| formula | space group | theory | result |
|---|---|---|---|
| BaZrTiO5 | C2/c | MACE-MPA-0 (machine-learned potential) | B0 96 GPa |
| CuIrTeO6 | P-31c | r2SCAN | density of states at the Fermi level with spin-orbit coupling 0.46 per eV per atom |
| CoRhIr | P3m1 | r2SCAN | ρλ along the worst axis 11.9 ×10⁻¹⁶ Ω m² |
| SrAgCu | P-6m2 | PBEsol | formation enthalpy -0.11 eV/atom |